Simulation summary

1. K<sub>2</sub>Pu<sub>3</sub>O<sub>8</sub>(TeO<sub>3</sub>)<sub>2</sub> (P-1): r2SCAN+U magnetization M 0.29 Bohr magnetons per atom
2. Y6InAl2 (Immm): DFT (r2SCAN) magnetization M 0.00 Bohr magnetons per atom
3. Sb<sub>2</sub>Si<sub>3</sub>S<sub>6</sub> (P-1): DFT (r2SCAN) magnetization M 0.00 Bohr magnetons per atom
4. LiU<sub>3</sub>O<sub>8</sub> (P-6): hybrid DFT (HSE06) magnetization M 0.00 Bohr magnetons per atom
5. MgTiNi<sub>2</sub>Sb<sub>2</sub> (I-42d): hybrid DFT (HSE06) magnetization M 0.00 Bohr magnetons per atom
6. K<sub>2</sub>CuFe(CN)<sub>6</sub> (C2/m): DFT (r2SCAN) magnetization M 0.06 Bohr magnetons per atom
7. Sr<sub>3</sub>Mn<sub>2</sub>UO<sub>9</sub> (P-3m1): r2SCAN+U magnetization M 0.53 Bohr magnetons per atom
8. BiInS<sub>2</sub> (P2<sub>1</sub>/m): hybrid DFT (HSE06) magnetization M 0.00 Bohr magnetons per atom
9. In<sub>6</sub>Se<sub>3</sub>S<sub>2</sub> (P2<sub>1</sub>/m): r2SCAN+rVV10 magnetization M 0.00 Bohr magnetons per atom
10. FeAu<sub>5</sub>Ag<sub>2</sub> (I4/mmm): r2SCAN+rVV10 magnetization M 0.43 Bohr magnetons per atom
11. Cr<sub>2</sub>Ni<sub>6</sub>Rh (Fmmm): DFT (r2SCAN) magnetization M 0.35 Bohr magnetons per atom
12. UCuC2 (P4/nmm): DFT (r2SCAN) magnetization M 0.29 Bohr magnetons per atom